{"formula": "HfZr4N5", "sg": "I4/m, tetragonal", "xc": "DFT (PBEsol)", "conventional cell volume [Å³]": 234.3, "number of formula units Z": 2}
{"formula": "CuAu-ordered copper indium selenide", "xc": "r2SCAN meta-GGA", "conventional cell volume [Å³]": 98.36, "number of atoms in the cell": 4}
{"formula": "CaMgAu2Al", "sg": "I-4m2, tetragonal", "xc": "r2SCAN meta-GGA", "conventional cell volume [Å³]": 211.6, "number of atoms in the cell": 10, "volume per atom [Å³]": 21.16}
{"formula": "GaSiP", "sg": "R3m, rhombohedral", "xc": "r2SCAN meta-GGA", "conventional cell volume (hexagonal axes) [Å³]": 363.2, "number of formula units Z": 6}
{"formula": "manganese metatitanate", "sg": "R3c, rhombohedral", "xc": "r2SCAN+U", "conventional cell volume (hexagonal axes, Z = 6) [Å³]": 323.4}
{"formula": "HgCd2Br6", "sg": "R-3m", "xc": "r2SCAN+rVV10", "conventional cell volume (hexagonal axes) [Å³]": 782.5, "number of atoms in the cell": 27}
{"formula": "Ta4Ge", "sg": "R-3m", "xc": "r2SCAN meta-GGA", "conventional cell volume (hexagonal axes) [Å³]": 262.2, "number of formula units Z": 3}
{"formula": "Ga2Al2P3As", "sg": "Amm2, orthorhombic", "xc": "CHGNet 0.3.0 (machine-learned potential)", "conventional cell volume [Å³]": 342.6, "number of atoms in the cell": 16, "volume per atom [Å³]": 21.41}